Computed values

compound  symmetry  theory  result
CdSr2RhO5  Immm  PET-MAD-S 1.6 (machine-learned potential)  cell volume V (18 atoms) 255.9 Å³
tetragonal Ag2MgZnAs2  No. 115  PET-OMat-S (machine-learned potential)  unit cell volume (6 atoms) 124.0 Å³
monoclinic Fr5TlF6  No. 12  r2SCAN  unit cell volume 669.8 Å³; number of atoms in the cell 24
trigonal Ga3PAs2  No. 156  PBEsol  conventional cell volume 130.6 Å³; number of atoms in the cell 6
cubic CsHg  No. 221  PBEsol  volume of the conventional unit cell 85.87 Å³; number of atoms in the cell 2
orthorhombic Cs2TlI3  No. 71  r2SCAN  conventional cell volume (Z = 2) 643.7 Å³; volume per atom 53.64 Å³
monoclinic ZnHg2In3P3S3  No. 8  PBEsol  cell volume V (Z = 2) 585.1 Å³
tetragonal GaAl2P2As  No. 119  GFN1-xTB (tight binding)  unit-cell volume (Z = 2) 261.5 Å³
trigonal SbI3  -  rev-vdW-DF2  unit cell volume (hexagonal axes) 983.5 Å³; number of atoms in the cell 24
B2 FeSi  -  rSCAN  unit cell volume (Z = 1) 20.56 Å³
orthorhombic CaAu5Si2  No. 71  r2SCAN  unit-cell volume 304.6 Å³; number of atoms in the cell 16
hexagonal YIr3Si2  No. 191  r2SCAN  unit cell volume (Z = 1) 96.72 Å³; volume per atom 16.12 Å³
tetragonal Rh2NbAl  No. 123  r2SCAN  volume of the conventional unit cell (4 atoms) 57.72 Å³
orthorhombic La2RhGa3  No. 69  r2SCAN  unit cell volume 1117 Å³; number of atoms in the cell 48
orthorhombic Li2CdGeS4  No. 31  PBEsol  volume of the unit cell (Z = 2) 334.5 Å³
rhombohedral NaCd4As3  No. 166  PBE  unit cell volume (hexagonal axes, Z = 3) 608.9 Å³
trigonal Ti(PO3NH3)(PO4)  No. 143  r²SCAN+D4  unit cell volume (14 atoms) 152.0 Å³; volume per atom 10.86 Å³
tetragonal La3Th2Ti2N8  No. 107  r2SCAN  unit-cell volume (30 atoms) 463.2 Å³; volume per atom 15.44 Å³
cubic spinel ZnGa2O4  -  PET-OMAD-S (machine-learned potential)  cell volume (Z = 8) 581.2 Å³
monoclinic NbOBr2  No. 5  vdW-DF-cx  unit cell volume (16 atoms) 366.1 Å³
tetragonal Ta3Mo3N4  No. 99  SevenNet-0 (machine-learned potential)  conventional cell volume 117.6 Å³; number of atoms in the cell 10; volume per atom 11.76 Å³
rhombohedral Ni3Se2  R32  r2SCAN  volume of the conventional unit cell (hexagonal axes) 222.9 Å³; number of formula units Z 3
orthorhombic ZrTaSiGe  No. 47  MACE-MPA-0 (machine-learned potential)  conventional cell volume 70.05 Å³; number of formula units Z 1
rhombohedral LiRhO2  No. 166  PBEsol  unit cell volume (hexagonal axes, 12 atoms) 139.6 Å³